Simulation summary

crystal; symmetry; case; method; remark; result
hexagonal YRu3AlSb; P-6m2, #187; -; vdW-DF-C09; -; "spin polarization near EF -2.16 %; largest atomic spin magnetic moment 0.122 μ_B"
CeRuAsO; P4/nmm; -; DFT-PBEsol; -; "spin polarization near EF 65.17 %; largest atomic spin magnetic moment 0.508 μ_B"
tetragonal FePtPdNi(100) slab; I-4m2, #119; 5.7 Å film; DFT-HSE06; doubtful; spin polarization near EF -23.26 %
KNp2Te6; Immm; -; DFT-HSE06; doubtful: the k-points may have missed a band edge, or a crossing of bands; "spin polarization near EF 64.04 %; largest atomic spin magnetic moment 3.570 μ_B"
orthorhombic VTe5; Cmcm, #63; atomically thin sheet, 1 layer; HSE06+D3(BJ); doubtful; spin polarization near EF 50.01 %
orthorhombic Ru3CoAgAl4; Fmm2, #42; +2.4% biaxial strain in the (001) plane; DFT-HSE06; -; "spin polarization near EF -17.72 %; largest atomic spin magnetic moment 2.364 μ_B"
monoclinic C2CuN2Se2; C2/m, #12; at 1 GPa; r2SCAN+D3(BJ); -; spin polarization near EF -10.35 %
tetragonal Fe2GaSi; P4/mmm, #123; -; DFT-PBEsol; doubtful; spin polarization near EF -9.40 %